With DFT-r2SCAN, we obtain for As2 Cu3 K3 [R-3m, No. 166] an average Bader volume of K of 21.6 Å3, an average Bader volume of Cu of 20.2 Å3 and an average Bader volume of As of 35.0 Å3.
With DFT-r2SCAN, we obtain for Ca8 Ga2 Pd1 [C2/m, No. 12] an average Bader volume of Ca of 18.9 Å3, an average Bader volume of Pd of 64.1 Å3 and an average Bader volume of Ga of 58.5 Å3.
Calculations on Y2Ni4ZnAs3 [P-4m2] with DFT-r2SCAN yield an average Bader volume of Y of 14.8 Å3, an average Bader volume of Ni of 13.6 Å3, an average Bader volume of Zn of 13.7 Å3 and an average Bader volume of As of 19.2 Å3.
With DFT-r2SCAN, we obtain for Be2 K2 Mg1 Se4 [C2/m, No. 12] an average Bader volume of K of 21.3 Å3, an average Bader volume of Mg of 6.1 Å3, an average Bader volume of Be of 2.5 Å3 and an average Bader volume of Se of 37.9 Å3.
With DFT-r2SCAN, we obtain for Al1 Bi1 Hf2 Ni2 [I-42d, No. 122] an average Bader volume of Hf of 15.4 Å3, an average Bader volume of Ni of 21.2 Å3, an average Bader volume of Al of 10.9 Å3 and an average Bader volume of Bi of 26.8 Å3.
Calculations on Ga1 Nb1 Rh1 [P-6m2, No. 187] with DFT-r2SCAN yield an average Bader volume of Nb of 13.9 Å3, an average Bader volume of Rh of 17.9 Å3 and an average Bader volume of Ga of 14.0 Å3.
With DFT-r2SCAN, we obtain for Hf1 Ir1 Zr1 [Pnma, No. 62] an average Bader volume of Hf of 14.8 Å3, an average Bader volume of Zr of 15.3 Å3 and an average Bader volume of Ir of 30.5 Å3.
With DFT-r2SCAN, we obtain for Co2 Fe1 Sb2 Sc1 [Pmn2_1, No. 31] an average Bader volume of Sc of 10.9 Å3, an average Bader volume of Fe of 13.1 Å3, an average Bader volume of Co of 15.0 Å3 and an average Bader volume of Sb of 24.8 Å3.